First-principles data

| compound | symmetry | case | theory | remark | result |
|---|---|---|---|---|---|
| Ba9SrCa2 | No. 123 | - | r²SCAN | - | formation energy 0.01 eV per atom |
| BeSiSb2 | I-42d | at 600 K | r²SCAN+rVV10 | - | phonon frequency below which 50% of the heat is carried 63 cm⁻¹; phonon frequency below which 90% of the heat is carried 109 cm⁻¹ |
| BaZr(BO3)2 | No. 148 | - | evGW0 | - | computed E_gap 7.53 eV |
| La2Mg3Ni2Ga | Cm | - | r²SCAN | - | main component V_zz of the EFG tensor at Ga 3.63 ×10²¹ V/m²; asymmetry parameter of the electric field gradient at Ga 0.17; magnitude of e²qQ/h at the Ga site 15.0 MHz; Ga NQR frequency ν_NQR (highest line) 7.54 MHz |
| NaDyTe2 | R-3m | - | r²SCAN+rVV10 | 4f levels left out | computed E_gap 1.43 eV |
| CrAg3Te4 | P-43m | - | mBEEF | - | magnetic moment 0.14 Bohr magnetons per atom |
| Sr2Pt3Si5 | No. 72 | - | r²SCAN | - | formation energy -0.85 eV per atom |
| NiAs-type TiAs | - | sheared by +4.5% between the [11-20] and [1-100] axes | rev-vdW-DF2 | - | electronic density of states near the Fermi level (within about 0.2 eV) 0.824 states/eV per atom; mean Fermi velocity ⟨v_F⟩ 2.893 10⁵ m/s; energy difference ΔE with respect to the unstrained lattice 5.815 meV/atom; shear stress 2.322 GPa |
| Zn(NO3)2·2H2O | No. 14 | electron carriers | r²SCAN + SOC | The electrons are so heavy that they may hop rather than move in bands, which the calculation assumes | thermoelectric power at 900 K and a carrier density of 1e+18 cm⁻³ -825 μV/K; thermoelectric power at 900 K and a carrier density of 1e+19 cm⁻³ -626 μV/K; thermoelectric power at 900 K and a carrier density of 1e+20 cm⁻³ -428 μV/K; thermoelectric power at 900 K and a carrier density of 1e+21 cm⁻³ -226 μV/K |
| Sb4Te3 | No. 166 | - | r²SCAN+D4 | - | computed E_gap 0.00 eV |
| CaFeCoSi2 | I-4m2 | - | r²SCAN | - | D_calc 4.63 g/cc; signed distance to the hull of all other phases (positive above) 54 meV/atom; E_coh 4.58 eV per atom; Fermi-level density of states 0.49 per eV per atom |
| Na3Tl2I5 | No. 166 | - | r²SCAN+rVV10 shifted to the HSE06 gap | - | static refractive index n(0) 2.08; clamped-ion dielectric permittivity ε(∞) 4.34; refractive index n (λ = 589 nm) 2.18; long-wavelength birefringence 0.066; birefringence Δn at 589 nm 0.082; Abbe coefficient 15 |
| Cs4AmO4 | No. 12 | - | r²SCAN | - | electron effective mass m_n* (density of states) 4.9 m0; effective DOS N_c (T = 300 K) 2.7e+20 per cm³; gap to the next-higher conduction band in the same spin channel 0.31 eV; separation between E_c↑ and E_c↓ 0.45 eV; hole mass 1.5 m0; effective hole mass for density of states calculations 3.5 m0 |
| LiAlB14 | Imma | - | r²SCAN shifted to the HSE06 gap | - | refractive index n along [100] at λ = 589 nm 3.02; n (E ∥ b, λ = 589 nm) 2.98; index of refraction for c-polarized light (589 nm) 2.96 |
| Ca4BiO(PO4)3 | No. 11 | - | r²SCAN | - | computed minimum direct band gap with spin-orbit coupling 3.91 eV |
| Ti5NbC5 | C2/m | (010) surface, ending in Ti5NbC5 over Ti5NbC5 | r²SCAN | - | isotropic part of the surface stress tensor (positive for tension) 3.2 N/m |